Task: estimate the DFT (r2SCAN) result for Hf2V3Ni (R-3m).
Answer: superconducting gap 0.67 meV, gap spread 44 %, London penetration depth 78 nm, coherence length 48 nm, Sommerfeld coefficient with phonon enhancement 23 mJ/(K² mol of formula units) and states of both spins at Fermi level 0.97 per eV per atom

Task: estimate the DFT (r2SCAN) result for tetragonal LuB2C2 (#127).
Answer: superconducting gap 0.66 meV, gap spread 31 %, London penetration depth 47 nm, coherence length 160 nm, Sommerfeld coefficient with phonon enhancement 2.9 mJ/(K² mol of formula units) and states of both spins at Fermi level 0.16 per eV per atom

Q: What does DFT (r2SCAN) give for orthorhombic rhodium germanide (Rh2Ge) (#62)?
A: The superconducting gap is 0.15 meV, the gap spread is 33 %, the London penetration depth is 80 nm, the coherence length is 240 nm, the Sommerfeld coefficient with phonon enhancement is 8.5 mJ/(K² mol of formula units) and the states of both spins at Fermi level is 0.81 per eV per atom.

Task: estimate the DFT (r2SCAN) result for hexagonal calcium zinc germanide (CaZnGe) (#187).
Answer: superconducting gap 0.15 meV, gap spread 31 %, London penetration depth 110 nm, coherence length 340 nm, Sommerfeld coefficient with phonon enhancement 3.4 mJ/(K² mol of formula units) and states of both spins at Fermi level 0.32 per eV per atom

Q: What does DFT (r2SCAN) give for tetragonal barium copper arsenide (BaCu2As2) (#139)?
A: The superconducting gap is 0.97 meV, the gap spread is 83 %, the London penetration depth is 68 nm, the coherence length is 53 nm, the Sommerfeld coefficient with phonon enhancement is 13 mJ/(K² mol of formula units) and the states of both spins at Fermi level is 0.52 per eV per atom.

Q: What does DFT (r2SCAN) give for tetragonal Pt2PdIn intermetallic (#123)?
A: The superconducting gap is 0.021 meV, the London penetration depth is 47 nm, the coherence length is 2900 nm, the Sommerfeld coefficient with phonon enhancement is 11 mJ/(K² mol of formula units), the states of both spins at Fermi level is 0.87 per eV per atom and the plasma energy is 5.0 eV.